With r2SCAN+rVV10, we obtain for monoclinic Pt2CoRb2S4 (space group C2/m) an electric field gradient V_zz at Rb of -3.87 ×10²¹ V/m², a Rb quadrupolar asymmetry parameter η_Q of 0.76, an abs(C_Q) for Rb of 12.5 MHz, a frequency of the uppermost Rb NQR line of 6.82 MHz, an electric field gradient V_zz at Co of 10.9 ×10²¹ V/m² and a Co quadrupolar asymmetry parameter η_Q of 0.47.
With DFT-r2SCAN, we obtain for monoclinic AlAu3Pd (space group C2/m) an electric field gradient V_zz at Pd of 4.94 ×10²¹ V/m², a Pd quadrupolar asymmetry parameter η_Q of 0.06, an abs(C_Q) for Pd of 78.8 MHz, a frequency of the uppermost Pd NQR line of 23.6 MHz, an electric field gradient V_zz at Al of -1.77 ×10²¹ V/m² and an Al quadrupolar asymmetry parameter η_Q of 0.69.
With DFT-r2SCAN, we obtain for tetragonal RhNi6Mn (space group P4/mmm) an electric field gradient V_zz at Mn of -0.84 ×10²¹ V/m², a Mn quadrupolar asymmetry parameter η_Q of 0.00, an abs(C_Q) for Mn of 6.68 MHz, a frequency of the uppermost Mn NQR line of 2.00 MHz, an electric field gradient V_zz at Rh of 4.28 ×10²¹ V/m² and a Rh quadrupolar asymmetry parameter η_Q of 0.00.
With r2SCAN+rVV10, we obtain for monoclinic La5As4Te (space group C2/m) an electric field gradient V_zz at Te of -1.83 ×10²¹ V/m² and a Te quadrupolar asymmetry parameter η_Q of 0.01.
Calculations on hexagonal ordered Ta1.5Nb0.5S3 (space group P6322) with DFT-r2SCAN yield an electric field gradient V_zz at Nb of 0.39 ×10²¹ V/m², a Nb quadrupolar asymmetry parameter η_Q of 0.00, an abs(C_Q) for Nb of 2.99 MHz, a frequency of the uppermost Nb NQR line of 0.499 MHz, an electric field gradient V_zz at S of 2.11 ×10²¹ V/m² and a S quadrupolar asymmetry parameter η_Q of 0.17.
With DFT-r2SCAN, we obtain for hexagonal SnAg5Mg3 (space group P63/mcm) an electric field gradient V_zz at Mg of -0.78 ×10²¹ V/m², a Mg quadrupolar asymmetry parameter η_Q of 0.73, an abs(C_Q) for Mg of 3.75 MHz and a frequency of the uppermost Mg NQR line of 1.04 MHz.
Calculations on trigonal NbNaKBr6 (space group P-31c) with r2SCAN+rVV10 yield an electric field gradient V_zz at Br of 19.6 ×10²¹ V/m², a Br quadrupolar asymmetry parameter η_Q of 0.40, an abs(C_Q) for Br of 146 MHz and a frequency of the uppermost Br NQR line of 75.1 MHz.
Calculations on monoclinic C4H5CoN9 (space group P21/c) with r2SCAN+rVV10 yield an electric field gradient V_zz at Co of -11.7 ×10²¹ V/m², a Co quadrupolar asymmetry parameter η_Q of 0.50, an abs(C_Q) for Co of 119 MHz and a frequency of the uppermost Co NQR line of 24.9 MHz.